Task: estimate the r2SCAN result for PdCu6Ga [P-6m2].
Answer: electronic DOS at the Fermi energy 0.28 per eV per atom

Q: What does r2SCAN+U give for MgZnNiTi3O9 [P3] (evaluated at temperature T = 600 K)?
A: The lattice thermal conductivity is 3.3 W m⁻¹ K⁻¹, the phonon thermal conductivity of the isotopically pure crystal is 3.3 W m⁻¹ K⁻¹, the lattice thermal conductivity at a grain size of 100 nm is 2.8 W m⁻¹ K⁻¹, the lattice heat diffusivity is 0.88 mm²/s, the volumetric heat capacity at constant volume is 3.73 MJ/(m³ K) and the anharmonic linewidth/frequency (heat-capacity-weighted, %) is 5.5.

Task: estimate the r2SCAN result for La3Mg4In4 [Immm].
Answer: volume per atom 27.4 Å3/atom

Task: estimate the r2SCAN+rVV10 result for Sc2Te3 [C2/m] (evaluated at temperature T = 300 K).
Answer: phonon frequency below which 50% of the heat is carried for a grain size of 100 nm 48 cm-1 and phonon frequency below which 90% of the heat is carried for a grain size of 100 nm 125 cm-1

Q: What does r2SCAN+rVV10 give for In3Sn2GeTe6 [C2/m]?
A: The unscreened plasma frequency is 4.41 eV, the Fermi-surface rms average of vF is 7.33 ×10⁵ m/s, the figure of merit ρ0λ is 19.7 ×10⁻¹⁶ Ω m², the lowest plasma frequency ωp is 4.27 eV, the highest plasma frequency ωp in any direction is 4.62 eV and the ρ0λ along the best axis is 18.0 ×10⁻¹⁶ Ω m².

Q: What does r2SCAN+rVV10 give for P4/mmm FePd(100) on R-3m Ba3P2O8(01-15), fit 2 (remark: this method failed a lab check: work of separation)?
A: The W_sep is 1.05 J/m2.

Q: What does PBEsol give for RhPdP [F-43m]?
A: The formation energy per atom is -0.64 eV per atom.

Task: estimate the r2SCAN+rVV10 result for Bi2B9S9 [P-1].
Answer: theoretical density 3.87 g/cm^3, formation energy ΔEcp relative to the most competing phases 39 meV per atom and cohesive energy 4.88 eV per atom